Crystal; Space group; System; Functional; Remark; Result
triclinic Ge4Se3S; No. 2; light: sun, lifetime: 1, gap: HSE06, bands: semilocal, electron mobility: 140, shift: 0.24; a photovoltaic cell's simulation (drift-diffusion from r²SCAN+rVV10 and HSE06, with an input set by hand); with an input set by hand; "cell efficiency in sunlight 12.2 %; open-circuit voltage in sunlight 0.93 V; short-circuit current per watt in sunlight 166 mA/W; fill factor in sunlight 79 %"
LaNiSi2; R-3m; (11-20) surface, 5.9 Å film; PBEsol; -; surface energy 1.40 J/m²
a-(Zr0.51Ti0.49)O2; -; -; r²SCAN+rVV10; a learned potential made the glass; "Cahill-Pohl minimum thermal conductivity at 300 K 1.2 W/(m K); Cahill-Pohl minimum thermal conductivity at high temperature 1.4 W/(m K); longitudinal speed of sound 6.31 km/s; transverse speed of sound 3.29 km/s"
tetragonal Hf2N; No. 141; +0.8% uniaxial strain parallel to [110]; PBEsol; -; "density of states within about 0.2 eV of the Fermi level 0.417 states/eV per atom; energy relative to the unstrained cell 0.636 meV/atom; uniaxial stress, positive in tension 1.752 GPa"
orthorhombic CsMn2O4; No. 59; -; r²SCAN+U shifted to the HSE06 gap; -; "computed onset above band gap 0.46 eV; onset of direct absorption at 10 per μm 4.07 eV; direct absorption at 589 nm 0.00 per μm; efficiency of an ideal solar cell 0.5 μm thick by direct absorption 5.8 %"
trigonal Zr2Pd4ZnAl(10-10) slab; No. 164; t_film = 7.4 Å; HSE06; -; density of states within about 0.2 eV of the Fermi level 0.363 states/eV per atom
orthorhombic Mg2Pt2Zn; No. 71; -; r²SCAN; -; "plasma frequency 6.47 eV; rms Fermi velocity 9.75 ×10⁵ m/s; resistivity times mean free path 12.2 ×10⁻¹⁶ Ω m²; lowest plasma frequency 5.24 eV; highest plasma frequency 7.81 eV; resistivity times mean free path along best axis 8.62 ×10⁻¹⁶ Ω m²"
trigonal NaLiHfF6; No. 163; -; r²SCAN; -; "field gradient Vzz (F) 2.68 ×10²¹ V/m²; field gradient's asymmetry (F) 0.80"